Simulation summary

## sodium neodymium erbium telluride (Na$_3$NdEr$_2$Te$_6$) (C2/m)
r2SCAN+rVV10 results
electron density of states mass: 1.3 m_e
effective density of conduction states at 300 K: 3.5e+19 per cm³
distance to the next conduction band: 0.29 eV
hole mass: 0.53 m_e
hole density of states mass: 1.0 m_e
effective density of valence states at 300 K: 2.6e+19 per cm³

## strontium calcium fluoride (SrCa$_2$F$_7$) (C2/m)
r2SCAN meta-GGA results
electron density of states mass: 23 m_e
effective density of conduction states at 300 K: 2.7e+21 per cm³
hole mass: 8.8 m_e
hole density of states mass: 8.1 m_e
effective density of valence states at 300 K: 5.7e+20 per cm³
distance to the next valence band of its spin: 0.06 eV

## cerium yttrium oxide (Ce$_4$Y$_2$O$_{11}$) (P-4m2)
r2SCAN meta-GGA results
electron density of states mass: 15 m_e
effective density of conduction states at 300 K: 1.5e+21 per cm³
distance to the next conduction band: 0.00 eV
hole mass: 2.5 m_e
hole density of states mass: 6.4 m_e
effective density of valence states at 300 K: 4e+20 per cm³

## C5H12N2O3 (P2/c)
r2SCAN+rVV10 results
electron density of states mass: 4.2 m_e
effective density of conduction states at 300 K: 2.1e+20 per cm³
distance to the next conduction band: 0.04 eV
hole mass: 4.5 m_e
hole density of states mass: 6.2 m_e
effective density of valence states at 300 K: 3.9e+20 per cm³